| compound | space group | method | remark | result |
|---|---|---|---|---|
| monoclinic CuPO₃ | C2/m | DFT (r2SCAN) | - | conduction-band effective mass 0.76 mₑ |
| glassy SbTeS (atomic ratio Sb:Te:S = 24:26:50) | - | r2SCAN+rVV10 | a learned potential made the glass | mass density 4.45 g/cm3 |